When Fe2Pd3Pt2 [Cmmm] is calculated with r2SCAN meta-GGA, the average QTAIM charge of Fe is 0.78 e, the average QTAIM charge of Pd is -0.22 e and the average QTAIM charge of Pt is -0.44 e.